Computed values

DD-RSH-CAM gives Ru on Cd's site in zinc-blende CdTe (F-43m) a Franck–Condon shift for hole capture at charge -1 of 0.23 eV, a ⟨ħω⟩ (h⁺ capture, initial q = -1) of 15 meV and a lower bound on the HR factor for hole capture at charge -1 of 15.3.
r²SCAN with HSE06 band edges gives W on the C site (WC) in 4H-SiC (site 2b at 1/3 2/3 0.44) (remark: further charges may be stable) a lattice relaxation energy for electron capture by the +2 charge state of 0.78 eV, an avg. phonon energy (e⁻ capture at q = +2) of 36 meV, a lower limit on the Huang–Rhys factor for electron capture by a center of charge +2 of 21.4, a classical NMP barrier (e⁻ capture, initial charge state +2) of 0.36 eV and a photoluminescence peak energy for radiative recombination of a conduction-band electron with the defect in charge state +2 of 1.05 eV.
r²SCAN+rVV10 with HSE06 band edges gives a C-site vacancy (VC) in C4H4BrN2NaO3 (C2/c) (site 8f at 0.21 0.05 0.67) a lattice relaxation energy for electron capture by the +2 charge state of 2.65 eV and a FWHM at 300 K of the luminescence from electron capture by a centre of charge +2 of 1.13 eV.
r²SCAN with HSE06 band edges predicts that interstitial Li in cubic BaF2 (Fm-3m) (remark: further charges may be stable) has a Franck–Condon shift for hole capture at charge 0 of 1.68 eV, a ⟨ħω⟩ (h⁺ capture, initial q = 0) of 34 meV, a lower bound on the HR factor for hole capture at charge 0 of 49.7 and a PL band maximum ħω_max for radiative capture of a VBM hole in charge state 0 of 6.05 eV.